First-principles data

Formula  Space group  Functional  Remark  Result
Sr3CaPd2  C2/m, no. 12  r²SCAN+rVV10  -  unit cell volume 838.6 Å³; number of formula units Z 4
FeCo3Ga4  P4/mmm, no. 123  r2SCAN  -  unit cell volume 95.60 Å³; number of formula units Z 1
KTaSiS5  P1  r²SCAN+rVV10  -  unit cell volume (Z = 2) 374.1 Å³
L12 TaCo3  -  r2SCAN  -  unit cell volume 47.40 Å³; number of formula units Z 1
K3Ta2AsS11  Cc  r²SCAN+rVV10  -  unit cell volume 1656 Å³; number of atoms in the cell 68
thenardite-type Ag2SO4  -  rev-vdW-DF2  -  unit cell volume (Z = 8) 776.2 Å³; volume per atom 13.86 Å³
AlIn3  I4/mmm, no. 139  LDA  -  unit cell volume 183.7 Å³; number of atoms in the cell 8; volume per atom 22.96 Å³
Sr4Ta2O9  C2/c, no. 15  r2SCAN  -  unit cell volume 864.6 Å³; number of formula units Z 4; volume per atom 14.41 Å³
Ag9Au  Pmmm  r²SCAN+SOC  -  unit cell volume 172.7 Å³; number of formula units Z 1
LaCrO3  Pm-3m, no. 221  PBE  not the ground state  unit cell volume (Z = 1) 59.23 Å³
Co7Ga  Fm-3m, no. 225  HSE12  doubtful: the cell isn't fully relaxed  unit cell volume (32 atoms) 393.1 Å³
MnFeCo2  Fm-3m, no. 225  r2SCAN  -  unit cell volume 183.7 Å³; number of formula units Z 4
AlB4N5  R3m, no. 160  GFN1-xTB (tight binding)  -  unit cell volume (hexagonal axes, 30 atoms) 208.0 Å³; volume per atom 6.934 Å³
cubic Laves phase ScCo2  -  PBE  -  unit cell volume 328.3 Å³; number of formula units Z 8
Na2Be4(B2O5)(BO3)2  P1, no. 1  r2SCAN  -  unit cell volume 1604 Å³; number of atoms in the cell 168
Bi2FePdO6  P-1, no. 2  r²SCAN+U+rVV10  -  unit cell volume 248.8 Å³; number of atoms in the cell 20
Zr6Ge2Al  P-62m, no. 189  SCAN  -  unit cell volume (9 atoms) 184.7 Å³
Ca2LaPt  Pnma  r2SCAN  -  unit cell volume 504.6 Å³; number of formula units Z 4; volume per atom 31.54 Å³
TaAlN  P4/nmm, no. 129  PET-MAD-S 1.6 (machine-learned potential)  -  unit cell volume (6 atoms) 78.12 Å³
MgTl2CdF6  P4/mmm, no. 123  PET-MAD-S 1.6 (machine-learned potential)  -  unit cell volume 154.1 Å³; number of atoms in the cell 10
LaRu2P2  I4/mmm, no. 139  PBEsol  -  unit cell volume 170.9 Å³; number of formula units Z 2
HfMnAl  Amm2, no. 38  r2SCAN  -  unit cell volume (Z = 8) 397.9 Å³; volume per atom 16.58 Å³
CdZn3Se3Te  P3m1, no. 156  PBEsol  -  unit cell volume (8 atoms) 201.1 Å³
LiGd2SiB3O10  P-1  r2SCAN  -  unit cell volume 327.1 Å³; number of formula units Z 2
AgCuAl2  I-4m2, no. 119  PET-OMat-S (machine-learned potential)  -  unit cell volume 121.6 Å³; number of formula units Z 2
Cu2InAlS4  Fmm2, no. 42  SevenNet-0 (machine-learned potential)  -  unit cell volume 641.9 Å³; number of formula units Z 4; volume per atom 20.06 Å³
La4NdRu4As2P2O6  I4/mmm, no. 139  PBEsol  -  unit cell volume (38 atoms) 652.5 Å³
TaWIr6  P4/mmm, no. 123  PBEsol  -  unit cell volume (Z = 1) 116.0 Å³
TiTa3  Fm-3m, no. 225  PBEsol  -  unit cell volume (Z = 4) 277.1 Å³; volume per atom 17.32 Å³
NaI  P6_3/mmc, no. 194  r²SCAN+rVV10  -  unit cell volume (8 atoms) 261.4 Å³; volume per atom 32.68 Å³
MoRu7  Cmm2, no. 35  GFN1-xTB (tight binding)  -  unit cell volume 235.6 Å³; number of atoms in the cell 16
InAl2B2N5  R3m  r2SCAN  -  unit cell volume (hexagonal axes, 30 atoms) 286.6 Å³